First-principles data

Calculations on krutaite (CuSe2) with Meep, on r²SCAN yield a wire-grid extinction ratio at 193 nm of 27.9 dB and a wire-grid transmittance at 193 nm of 29 %.
Calculations on Ba3RhZn2 (Pnma, orthorhombic) with Meep, on r²SCAN yield a wire-grid extinction ratio at 193 nm of 4.6 dB and a wire-grid transmittance at 193 nm of 17 %.